Simulation summary

B4HfTi in Immm, No. 71 by GGA-PBEsol -> unit-cell volume 109.3 Å³, number of formula units Z 2
stannite CuGaS4Zn2 by r2SCAN+rVV10 -> unit-cell volume (16 atoms) 301.6 Å³, volume per atom 18.85 Å³
Bi2F8KRb in P2/m, No. 10 by SevenNet-0+D3(BJ) (machine-learned potential) -> unit-cell volume 213.5 Å³, number of atoms in the cell 12
inverse perovskite Ca3NSn by GGA-PBE -> unit-cell volume 118.0 Å³, number of atoms in the cell 5, volume per atom 23.61 Å³
Ba2NbS6Ti in P-6m2, No. 187 by r2SCAN+rVV10 -> unit-cell volume 461.0 Å³, number of formula units Z 2
spinel AgIn5S8 by r²SCAN -> unit-cell volume 1289 Å³, number of formula units Z 4
CrNi2Pd9 in P4/mmm, No. 123 by r²SCAN -> unit-cell volume 171.0 Å³, number of atoms in the cell 12
La2O5Pd2 in P4_2/m, No. 84 by r²SCAN -> unit-cell volume (18 atoms) 253.1 Å³, volume per atom 14.06 Å³
Sr4NiPtCu2P4 in Imm2 by SevenNet-0 (machine-learned potential) -> unit-cell volume (24 atoms) 507.1 Å³
InNi2Sb in P-6m2, No. 187 by LDA -> unit-cell volume (Z = 1) 65.67 Å³
BaSrHf2O6 in Cmmm by GGA-PBE -> unit-cell volume 290.3 Å³, number of formula units Z 2, volume per atom 14.52 Å³
Na2O4SnZn in P2/m, No. 10 by r2SCAN+rVV10 -> unit-cell volume (Z = 1) 90.24 Å³
Ge4SnSe3Te2 in R3m by GGA-PBEsol -> unit-cell volume (hexagonal axes) 731.5 Å³, number of atoms in the cell 30
Ni2SiO6 in P-31m by r²SCAN -> unit-cell volume 73.08 Å³, number of formula units Z 1
Ba(OH)Br·2H2O in P4/nmm, No. 129 by r²SCAN -> unit-cell volume (20 atoms) 248.6 Å³
K2Ge(PO4)2 in P-3 by r2SCAN+rVV10 -> unit-cell volume 178.6 Å³, number of atoms in the cell 13
NbRu2Ta in Imma, No. 74 by PET-OMAD-S (machine-learned potential) -> unit-cell volume 247.2 Å³, number of formula units Z 4, volume per atom 15.45 Å³
Mn3O8Ta2 in I4_1/a, No. 88 by r2SCAN+U -> unit-cell volume (Z = 8) 1249 Å³
CaIn3La2Te6 in C2/m, No. 12 by r2SCAN+rVV10 -> unit-cell volume (24 atoms) 828.0 Å³
B2La2NiPtRh4 in I4/mmm, No. 139 by GGA-PBEsol -> unit-cell volume (20 atoms) 299.6 Å³
Mg3ZnO4 in Pm by BLYP -> unit-cell volume 101.4 Å³, number of atoms in the cell 8
Ba3SnSi3Se in Cc by r2SCAN+rVV10 -> unit-cell volume 1008 Å³, number of formula units Z 4
In2Ga2AlP2As3 in Cm by PET-OMAD-S (machine-learned potential) -> unit-cell volume (20 atoms) 474.4 Å³
Al3GaO6 in R3 by PET-MAD-S 1.6 (machine-learned potential) -> unit-cell volume (hexagonal axes) 263.9 Å³, number of formula units Z 3
NbW2 in Fd-3m, No. 227 by GGA-PBEsol -> unit-cell volume (24 atoms) 411.3 Å³
BaCu2HfS4 in I222, No. 23 by PET-OMAD-S (machine-learned potential) -> unit-cell volume (Z = 2) 362.3 Å³
N6Nb3Ti2V in Cm, No. 8 by PET-OMat-S (machine-learned potential) -> unit-cell volume (Z = 2) 246.3 Å³, volume per atom 10.26 Å³
HfNW in Cm, No. 8 by vdW-DF-C09 -> unit-cell volume 241.1 Å³, number of formula units Z 6
Al3Cu2RhZr3 in P-62m, No. 189 by r²SCAN -> unit-cell volume (Z = 1) 151.1 Å³
MgNiPt2 in C2/m, No. 12 by HSE (remark: doubtful) -> unit-cell volume (Z = 2) 115.3 Å³
AgLaLu4S8 in R3m, No. 160 by r²SCAN -> unit-cell volume (hexagonal axes, Z = 3) 1067 Å³
α-quartz O2Si by PET-OMat-S (machine-learned potential) -> unit-cell volume 119.7 Å³, number of formula units Z 3, volume per atom 13.30 Å³